DFT results

formula & space group & system & method & remark & result \\
\hline
Cu2ZnSiTeS3 & Cm & - & r²SCAN+rVV10 & - & density 4.71 g/cm³; energy above competing phases 48 meV/atom; cohesive energy 3.83 eV/atom \\
Ti$_{4}$CrRu$_{3}$ & No. 123 & 99Ru Mössbauer spectrum & r²SCAN & - & mean isomer shift against Ru metal 0.05 mm/s \\
K2MoO2S2 & C2/c & - & r²SCAN+rVV10 & - & mean electron mass 1.40 m_e \\
Rb$_{2}$PdF$_{3}$Br & No. 38 & (110) surface plane, t$_{film}$ = 3.6 Å & r²SCAN & doubtful: the cells may differ in a second way, such as a distortion that only some of them made, so their differences needn't come from the stated change & surface energy 0.2 J/m2 \\
Zn$_{2}$SnSiN$_{4}$ & No. 82 & - & r²SCAN & - & field gradient Vzz (Sn) -4.25 ×10²¹ V/m²; field gradient's asymmetry (Sn) 0.00; field gradient Vzz (Si) -0.057 ×10²¹ V/m²; field gradient's asymmetry (Si) 0.00; field gradient Vzz (N) 2.49 ×10²¹ V/m²; field gradient's asymmetry (N) 0.66 \\
spinel Y2MgS4 & Fd-3m & Ho on Y's site & r²SCAN with HSE06 band edges & 4f levels left out & transition level above valence band (+1/0) 0.03 eV; transition level below conduction band (+1/0) 2.75 eV \\
C$_{14}$H$_{24}$N$_{6}$Rb$_{2}$ & No. 2 & - & r²SCAN+rVV10 & - & electron mass (at 5° from c) 4.1 m_e; electron mass (at 8° from a) 26 m_e; electron mass (at 7° from the normal to the ac plane) 45 m_e \\
ZnGa$_{2}$SiN$_{4}$ & No. 121 & - & LDA & - & volume 11 Å³/atom \\